According to r²SCAN+rVV10, MnSb<sub>2</sub>Te<sub>4</sub> (C2/m) has a Mn 3d orbital occupancy per atom of 5.4, a normalized first moment of the occupied Mn 3d projected density of states about the VBM of -3.41 eV, a Sb 5s orbital occupancy per atom of 1.9, a normalized first moment of the occupied Sb 5s projected density of states about the VBM of -9.06 eV, a Sb 5p orbital occupancy per atom of 2.7 and a Te 5s orbital occupancy per atom of 1.9. According to r2SCAN meta-GGA, ordered inverse spinel TiMg<sub>2</sub>O<sub>4</sub> has a highest infrared-active longitudinal optical mode frequency of 782 cm^-1. At the r²SCAN shifted to the HSE06 gap level, GdKP<sub>4</sub>O<sub>12</sub> (C2/c) shows a zero-frequency electronic refractive index of 1.58, an ε<sub>∞</sub> of 2.49, a refractive index at a wavelength of 589 nm of 1.59, an optical birefringence (λ → ∞) of 0.025, a double refraction for 589 nm light of 0.026 and an Abbe number V<sub>d</sub> of 94. According to r2SCAN meta-GGA, RbIrPoO6 (P312) has an energy above the hull (EAH) of 36 meV atom⁻¹, an E<sub>coh</sub> of 4.01 eV per atom, a D<sub>calc</sub> of 6.03 g/cm³ and an energy of formation including the spin-orbit interaction of -0.929 eV per atom. According to r²SCAN+rVV10, C10H18N2NiO8 (P21/c) has a net magnetic moment μ of 0.05 Bohr magnetons per atom. According to r2SCAN meta-GGA, SnSc<sub>4</sub>CSb (Cmcm) has a volume-normalized absorption cross section of a small nanosphere in water (400–700 nm) of 13 μm²/μm³ and a volume-normalized absorption cross section of a small nanosphere in water (700–1350 nm) of 5.6 μm²/μm³. At the r²SCAN+U level, Tl2Ni(SO4)2·6H2O (P21/c) shows a specific heat capacity at constant volume c<sub>V</sub> (T = 298 K) of 0.540 J g⁻¹ K⁻¹. At the r2SCAN meta-GGA level, TlLi<sub>4</sub>SbO<sub>6</sub> (C2/m) shows a formation energy of -1.75 eV per atom.